Simulation summary

Within r2SCAN meta-GGA, orthorhombic Cu4O(AsO4)2 is found to have an As–O nearest-neighbor distance of 1.65 Å and a Cu–O nearest-neighbor distance of 1.86 Å.